Computed values

| compound | symmetry | method | result |
|---|---|---|---|
| tetragonal Na2CdSnTe4 | I-4 | GAM | unit cell volume 663.7 Å³; number of atoms in the cell 16; volume per atom 41.48 Å³ |
| orthorhombic MgHg2ZnO4 | Pmm2 | r²SCAN+D3(BJ) | unit cell volume (8 atoms) 103.7 Å³ |
| orthorhombic Ti3MoMn4 | Fmmm | DFT-PBEsol | unit cell volume 813.2 Å³; number of formula units Z 8 |
| rhombohedral Ga3Pb2S2 | R-3m | DFT (LDA) | unit cell volume (hexagonal axes) 452.1 Å³; number of atoms in the cell 21 |